Q: What does DFT (r2SCAN) give for Mg<sub>4</sub>Au<sub>3</sub>As (#166)?
A: The energy above hull is 116 meV/atom, the cohesive energy is 3.02 eV/atom, the states at Fermi level is 0.28 per eV per atom, the unenhanced Sommerfeld coefficient is 5.20 mJ/(mol K²), the density is 8.75 g/cm³ and the formation energy with spin-orbit coupling is -0.531 eV/atom.